{"formula": "TaRu₃", "sg": "Pm-3m, cubic", "xc": "MS-PBEl", "average volume per atom [Å^3/atom]": 14.5}